PET-OMat-S (machine-learned potential) gives Cu2NiSn (No. 129) a unit cell volume (8 atoms) of 111.1 Å³.
PET-OMAD-S (machine-learned potential) gives InGaTe2 (No. 23) a cell volume V (16 atoms) of 454.5 Å³.
revPBE+D3 predicts that stephanite (Ag5SbS4) has a unit cell volume of 777.6 Å³, a number of formula units Z of 4 and a volume per atom of 19.44 Å³.
DFT (PBEsol) gives 2H delafossite copper gallium oxide a conventional cell volume (8 atoms) of 87.07 Å³ and a volume per atom of 10.88 Å³.
DFT (PBE) predicts that tin(II) sulfide (No. 62) has a conventional cell volume of 207.6 Å³, a number of atoms in the cell of 8 and a volume per atom of 25.94 Å³.
DFT (r2SCAN) predicts that Ag2MgP2S6 (No. 15) has a conventional cell volume of 948.2 Å³ and a number of formula units Z of 4.
AM05 gives ZrRu4Zn2Ge (No. 123) a volume of the conventional unit cell of 112.5 Å³, a number of formula units Z of 1 and a volume per atom of 14.07 Å³.
MACE-MPA-0 (machine-learned potential) predicts that HfGa2-type TiAl2 has a volume of the conventional unit cell (24 atoms) of 378.3 Å³.
r²SCAN+rVV10 gives Li3Y5S8 (No. 166) a unit-cell volume (hexagonal axes, 48 atoms) of 972.0 Å³.
r²SCAN+rVV10 predicts that CdBrF (No. 129) has a volume of the unit cell of 113.4 Å³ and a number of atoms in the cell of 6.
DFT (PBEsol) gives Fr2AgCl6 (Fm-3m) a conventional cell volume (36 atoms) of 1068 Å³.
MACE-MPA-0 (machine-learned potential) predicts that ZrHg3 (No. 221) has a cell volume V (Z = 1) of 88.44 Å³.
DFT (r2SCAN) gives Zn2Co3IrS8 (P4332) a cell volume (56 atoms) of 908.9 Å³.
DFT (r2SCAN) predicts that LiPt4CdP (No. 123) has a volume of the conventional unit cell of 107.7 Å³, a number of formula units Z of 1 and a volume per atom of 15.38 Å³.
DFT (r2SCAN) gives TaNb5C6 (No. 155) a volume of the conventional unit cell (hexagonal axes, 36 atoms) of 473.3 Å³ and a volume per atom of 13.15 Å³.
PET-OMAD-S (machine-learned potential) predicts that Ru3OsSi4 (No. 229) has a unit cell volume of 198.4 Å³ and a number of formula units Z of 2.
r²SCAN+rVV10 predicts that MgV2O2F8 (No. 12) has a volume of the conventional unit cell (Z = 2) of 358.5 Å³.
DFT (r2SCAN) gives AuAlS2 (No. 122) a cell volume V (16 atoms) of 335.9 Å³.
rev-vdW-DF2 predicts that Ti2CdC (No. 194) has a cell volume of 118.3 Å³ and a number of atoms in the cell of 8.
DFT (LDA) gives Cu3Au-type NbIr3 a conventional cell volume of 57.99 Å³, a number of formula units Z of 1 and a volume per atom of 14.50 Å³.
DFT (r2SCAN) gives Sc4ZrC4 (No. 87) a unit cell volume (18 atoms) of 260.8 Å³.
DFT (r2SCAN) predicts that TiPt5 (No. 65) has a conventional cell volume (Z = 2) of 181.8 Å³.
EAM (force field) gives Co6Ag (P-3m1) a unit cell volume (Z = 2) of 169.3 Å³.
DFT (r2SCAN) gives Ba2YbSbO6 (No. 225) a conventional cell volume of 588.4 Å³, a number of atoms in the cell of 40 and a volume per atom of 14.71 Å³.
rigid-ion Morse (force field) predicts that NiTi2O5 (Cmcm) (remark: doubtful: it relaxed to a cell whose proportions differ from the given one's by over 8%) has a unit cell volume of 369.6 Å³ and a number of atoms in the cell of 32.
DFT (r2SCAN) predicts that Y2V4Ga3C3 (No. 15) has a conventional cell volume (Z = 4) of 668.2 Å³ and a volume per atom of 13.92 Å³.
MACE-MPA-0 (machine-learned potential) gives lanthanum lutetium oxide (No. 11) a unit cell volume (10 atoms) of 146.2 Å³.
PET-OMat-S (machine-learned potential) predicts that NiAs-type MnN (P63/mmc) (remark: not the ground state) has a conventional cell volume of 33.61 Å³ and a number of formula units Z of 2.
vdW-DF3-opt2 predicts that TaW5 (C2/m) has a unit-cell volume of 193.5 Å³, a number of atoms in the cell of 12 and a volume per atom of 16.12 Å³.
r²SCAN+rVV10 predicts that CuAu2GeP2 (No. 7) has a volume of the conventional unit cell of 1308 Å³, a number of formula units Z of 12 and a volume per atom of 18.17 Å³.
DFT (r2SCAN) gives TiNiSi-type LaPtSn (Pnma) a conventional cell volume of 290.4 Å³, a number of atoms in the cell of 12 and a volume per atom of 24.20 Å³.
PET-MAD-S 1.6 (machine-learned potential) predicts that NaGaSe2 (No. 122) has a unit cell volume of 423.5 Å³ and a number of atoms in the cell of 16.